DFT results

When BaMgPd (space group Pnma) is calculated with r2SCAN meta-GGA, the magnitude of C_Q(Mg) is 3.50 MHz, the highest Mg NQR frequency is 1.05 MHz, the principal EFG component V_zz at the Pd site is -5.69 ×10²¹ V/m², the palladium electric field gradient (EFG) asymmetry parameter is 0.88, the magnitude of C_Q(Pd) is 90.8 MHz and the highest Pd NQR frequency is 24.5 MHz.
We ran r2SCAN meta-GGA on ScCu4Zn2 (space group I4/mmm) and found that its magnitude of C_Q(Cu) is 8.61 MHz, its highest Cu NQR frequency is 4.40 MHz, its principal EFG component V_zz at the Zn site is 0.25 ×10²¹ V/m², its zinc electric field gradient (EFG) asymmetry parameter is 0.00, its magnitude of C_Q(Zn) is 0.731 MHz and its highest Zn NQR frequency is 0.219 MHz.
When Mn2Ni3As (space group R-3m) is calculated with r2SCAN meta-GGA, the magnitude of C_Q(Ni) is 11.1 MHz, the highest Ni NQR frequency is 6.06 MHz, the principal EFG component V_zz at the As site is -7.77 ×10²¹ V/m², the arsenic electric field gradient (EFG) asymmetry parameter is 0.00, the magnitude of C_Q(As) is 58.5 MHz and the highest As NQR frequency is 29.2 MHz.
We ran r2SCAN meta-GGA on La2Ir4GeAs3 (space group P-4m2) and found that its magnitude of C_Q(Ge) is 33.1 MHz and its highest Ge NQR frequency is 5.52 MHz.
When CrMnNi2 (space group I4/mmm) is calculated with r2SCAN meta-GGA, the magnitude of C_Q(Mn) is 8.35 MHz, the highest Mn NQR frequency is 2.50 MHz, the principal EFG component V_zz at the Ni site is 0.54 ×10²¹ V/m², the nickel electric field gradient (EFG) asymmetry parameter is 0.00, the magnitude of C_Q(Ni) is 2.13 MHz and the highest Ni NQR frequency is 1.07 MHz.
We ran r2SCAN meta-GGA on HfZr2Pt (space group P4/mmm) and found that its magnitude of C_Q(Zr) is 7.87 MHz and its highest Zr NQR frequency is 2.36 MHz.
We ran r²SCAN+rVV10 on InSBr (space group P2_1/c) and found that its magnitude of C_Q(S) is 10.4 MHz, its highest S NQR frequency is 5.39 MHz, its principal EFG component V_zz at the Br site is -8.47 ×10²¹ V/m², its bromine electric field gradient (EFG) asymmetry parameter is 0.59, its magnitude of C_Q(Br) is 63.2 MHz and its highest Br NQR frequency is 33.4 MHz.
When ordered Cs2AuBr0.75Cl0.25 (space group R-3m) is calculated with r²SCAN+rVV10, the magnitude of C_Q(Cl) is 0.106 MHz and the highest Cl NQR frequency is 0.053 MHz.